formula	symmetry	case	functional	remark	result
Sr₂TiGeO₆	Fm3̄m	-	GGA-PBEsol	-	lowest optical phonon at the zone centre (negative if imaginary) 35.61 cm⁻¹; mean electronic relative permittivity 5.184; mean lattice thermal conductivity at 300 K 7.768 W/(m K); mean lattice thermal conductivity at 300 K with a single isotope of each element 7.816 W/(m K); long-wavelength refractive index (mean over directions) 2.277; birefringence (extraordinary less ordinary index) 0.000
C₃H₃BrN₂	P2₁/c	-	r2SCAN+rVV10	-	electrons per atom (filled shells, Br 4p) 5.0; band centre from the valence band top (filled shells, Br 4p) -2.79 eV
C₂H₇BaO₈P	P2₁/c	-	r2SCAN+rVV10	-	electron density of states mass 13 m_e; effective density of conduction states at 300 K 1.2e+21 per cm³; distance to the next conduction band 0.00 eV; hole mass 6.3 m_e; hole density of states mass 7.2 m_e; effective density of valence states at 300 K 4.9e+20 per cm³
Mn₃Ga₂O₈	C2/m	at 600 K	r2SCAN+U	-	lattice thermal conductivity within one 100 nm grain (a) 3.4 W/(m K); lattice thermal conductivity within one 100 nm grain (b) 6.0 W/(m K); lattice thermal conductivity within one 100 nm grain (c) 3.2 W/(m K)
spinel Ni₂GeO₄	-	-	r2SCAN+U	not an altermagnet	spin polarisation of a current along its best direction 0.00 %; largest altermagnetic splitting 0.00 eV; mean altermagnetic splitting 0.000 eV
Pd₅Si₃	C2/c	-	r²SCAN	-	reflectance (450 nm) 47 %; reflectance (550 nm) 53 %; reflectance (633 nm) 56 %; reflectance (650 nm) 56 %
GaSe₂	P1	-	r2SCAN and r2SCAN+rVV10	signs depend on the cell's orientation	Pockels coefficient (r22) 8.99 pm/V; Pockels coefficient (r23) -6.53 pm/V; Pockels coefficient (r11) 6.01 pm/V; Pockels coefficient (r43) 5.38 pm/V; Pockels coefficient (r62) 4.78 pm/V; Pockels coefficient (r13) -4.42 pm/V
Ca₂Pt₂In (100) surface	C2/c	4.8 Å film	optB88-vdW	doubtful: it includes the strain energy of another functional's geometry	surface energy 1.06 J/m2